Calculations on tetragonal As2BaLi2 (space group I4/mmm, tetragonal) with DFT-r2SCAN yield a cell volume of 220.6 Å³ and a number of atoms in the cell of 10.
With optPBE-vdW, we obtain for orthorhombic IrRh4V (space group Cmmm, orthorhombic) a cell volume of 168.8 Å³ and a number of atoms in the cell of 12.
With DFT-r2SCAN, we obtain for orthorhombic O3SrZr (space group Pnma, orthorhombic) a unit-cell volume (20 atoms) of 277.8 Å³.
With DFT-PBEsol, we obtain for Sr2OsRhO6 (space group R-3) a conventional cell volume (hexagonal axes) of 362.9 Å³ and a number of formula units Z of 3.
Calculations on triclinic C30H30N2O16Tm2 (space group P-1, triclinic) with r2SCAN+rVV10 yield a volume of the unit cell of 768.0 Å³ and a number of formula units Z of 1.
Calculations on trigonal CsK2O8ScV2 (space group P-3m1, trigonal) with CHGNet 0.3.0 (machine-learned potential) yield a conventional cell volume (Z = 1) of 237.5 Å³.
Calculations on Rh with DFT-PBE yield a conventional cell volume of 55.89 Å³ and a number of atoms in the cell of 4.
With DFT-HSE06, we obtain for tetragonal CuInSnTe4 (space group I-4, tetragonal) a unit cell volume of 464.9 Å³, a number of atoms in the cell of 14 and a volume per atom of 33.21 Å³.
Calculations on orthorhombic NbRe3 (space group Cmmm, orthorhombic) with WC yield a unit-cell volume of 123.2 Å³ and a number of formula units Z of 2.
Calculations on orthorhombic LiNSr (space group Pnma, orthorhombic) with r2SCANh yield a cell volume V (Z = 4) of 197.3 Å³.
Calculations on FeCoCu (space group P3m1) with DFT-PBEsol yield a unit-cell volume of 32.44 Å³, a number of formula units Z of 1 and a volume per atom of 10.81 Å³.
Calculations on monoclinic Ba4Pt (space group P2/m, monoclinic) with HISS yield a conventional cell volume (Z = 1) of 280.1 Å³.
With DFT-PBEsol, we obtain for V5Cr (space group Cmmm) a unit cell volume (12 atoms) of 151.1 Å³.
With DFT-PBEsol, we obtain for cubic BaLu2O4 (space group Fd-3m, cubic) a volume of the conventional unit cell of 921.5 Å³ and a number of formula units Z of 8.
With PET-OMat-S (machine-learned potential), we obtain for orthorhombic C3GeSi3Sn (space group Amm2, orthorhombic) a unit cell volume of 228.4 Å³, a number of formula units Z of 2 and a volume per atom of 14.28 Å³.
Calculations on monoclinic Hf2In2O7 (space group C2/m, monoclinic) with BLYP yield a conventional cell volume (Z = 2) of 356.4 Å³.
With DFT-r2SCAN, we obtain for tetragonal CoCuZr2 (space group P4/mmm, tetragonal) a unit cell volume of 67.92 Å³ and a number of formula units Z of 1.
With MACE-MPA-0 (machine-learned potential), we obtain for monoclinic HfIrO8Ru2 (space group C2/m, monoclinic) a unit-cell volume (24 atoms) of 274.6 Å³.
Calculations on monoclinic Bi2SbScSe2Te4 (space group Pm, monoclinic) with SevenNet-0+D3(BJ) (machine-learned potential) yield a cell volume V of 301.3 Å³ and a number of atoms in the cell of 10.
Calculations on trigonal GeO8Ti3 (space group P312, trigonal) with DFT-PBEsol yield a cell volume (Z = 2) of 555.2 Å³.
With RPBE, we obtain for Sm2O3 (space group C2/m) a volume of the conventional unit cell of 470.4 Å³, a number of atoms in the cell of 30 and a volume per atom of 15.68 Å³.
Calculations on monoclinic GaNiY2 (space group P21/m, monoclinic) with DFT-r2SCAN yield a unit-cell volume of 174.9 Å³ and a number of formula units Z of 2.
With rMS-RPBEl, we obtain for Ta3TiC2Si2 (space group P3m1) a volume of the unit cell of 107.9 Å³, a number of formula units Z of 1 and a volume per atom of 13.49 Å³.
Calculations on CaAg2As2 (space group I4/mmm) with DFT-r2SCAN yield a cell volume of 211.5 Å³, a number of formula units Z of 2 and a volume per atom of 21.15 Å³.